{"compound": "ScPuO3", "space_group": "Pnma", "method": "r2SCAN", "total magnetic moment per formula unit [μ_B]": 5.0}
{"compound": "Mn5As4", "space_group": "Cmc2_1", "method": "r2SCAN", "net moment per formula unit [μB]": 3.68}
{"compound": "titanium niobium oxide", "space_group": "P1", "method": "HSE06", "net moment [μB/formula unit]": 0.00}
{"compound": "neodymium manganite", "space_group": "Pm-3m", "method": "r²SCAN+rVV10", "remark": "not the ground state", "magnetic moment [μB per formula unit]": 7.00}